compound & symmetry & system & functional & result \\
\hline
monoclinic Hf4S & P2/c & - & r2SCAN & ρλ product along the least favorable axis 29.4 ×10⁻¹⁶ Ω m² \\
La3SbN2 & P21/m & temperature: 600, bands: hse06, carriers: electrons, doping: 19 & phonons at Γ and the response to a field (r2SCAN) & static dielectric constant used in AMSET 32.2; polar phonon effective energy ħω_eff 28 meV \\
monoclinic HfIn31Sn16S16 & P2 & - & r2SCAN+rVV10 & formation energy per atom -0.28 eV atom⁻¹ \\
KRbLi2Cd2O4 & Cm & - & DD-RSH-CAM+SOC & calculated Eg 4.14 eV \\